Compound	Space group	System	Theory	Remark	Result
monoclinic ordered RuAs₁.₅P₀.₅	Pm	-	r²SCAN	-	C46 -1.0 GPa
tetragonal ordered Cd₀.₅Zn₀.₅Se	P4̄m2	F-on-Se substitution (F_Se)	r2SCAN+rVV10 with HSE06 band edges	-	(-/+) thermodynamic transition level above the valence band edge 1.39 eV; (-/+) thermodynamic transition level below the conduction band edge 0.46 eV
cubic In₇Pt₃	Im3̄m	-	r2SCAN + SOC	The undoped crystal's own electrons and holes change the coefficient by 10 μV/K or more up to 10²¹ per cm³ at 300 K, up to 10²¹ at 600 K and up to 10²¹ at 900 K, and the second set's often at heavier doping and lower temperature too. Those values, of which some even have their sign reversed, hang on the overlap, and on giving electrons and holes the same relaxation time. HSE06 gives these bands no gap	undoped thermopower S at room temperature with relaxation time inversely proportional to the DOS -6 uV/K; undoped thermopower S at 600 K with relaxation time inversely proportional to the DOS -16 uV/K; undoped thermopower S at 900 K with relaxation time inversely proportional to the DOS -22 uV/K
monoclinic C₁₆H₁₄INO	P2₁	-	r2SCAN+rVV10	-	hole effective mass at 11 degrees from the crystallographic a direction 6.9 m₀; m_h* (11° from c*) 28 m₀
RbZn4P3	P4/mmm	-	r²SCAN	-	high-frequency dielectric constant ε_∞ 8.50; ionic dielectric constant 12.8; index of refraction (n) 2.92; birefringence magnitude 0.603; sub-bandgap reflectance 0.239; electronic polarizability α_e 28.1 Å³ per formula unit
orthorhombic AlAu₃La₂	Pmm2	-	r²SCAN	-	density of states at the Fermi level 0.64 per eV per atom
tetragonal LuOBr (lutetium oxide bromide)	P4/nmm	-	r2SCAN+rVV10 and r2SCAN	-	Frohlich constant for electrons 2.93; polaronic binding energy of a conduction electron 91 meV; electron polaron mass 1.1 m₀; hole Fröhlich parameter α_h 4.65; binding energy of the hole polaron 151 meV; averaged LO-phonon energy E_LO 30 meV
orthorhombic AlInZnO₄	Cmcm	electrons	HSE06 + SOC	-	thermoelectric power at 900 K and a carrier density of 1e+18 cm⁻³ -479 uV/K; thermoelectric power at 900 K and a carrier density of 1e+19 cm⁻³ -284 uV/K; thermoelectric power at 900 K and a carrier density of 1e+20 cm⁻³ -114 uV/K
monoclinic Sc₂Te₂Se	Cc	-	PBEsol	-	m_e* 0.68 m₀
scheelite-type BaMoO4	I41/a	at 600 K	r²SCAN	-	lattice contribution to the thermal conductivity parallel to a 1.5 W/m-K; κ_lat (b axis) 1.5 W/m-K; lattice thermal conductivity along the c axis 1.3 W/m-K
cubic Ga₅Sc₃O₁₂	Ia3̄d	antisite Ga on the Sc sublattice (Ga_Sc), in the growth regime where the defect forms most readily	r2SCAN with HSE06 band edges	-	defect formation energy with E_F halfway between the VBM and CBM 1.41 eV
tetragonal CuIrY₂C	P4/mmm	-	r²SCAN	-	ε_2^inter(0.5 eV) 26; ε_2^inter(0.75 eV) 37; ε_2^inter(1 eV) 24; ε_2^inter(1.25 eV) 14; ε_2^inter(1.5 eV) 14; ε_2^inter(2 eV) 12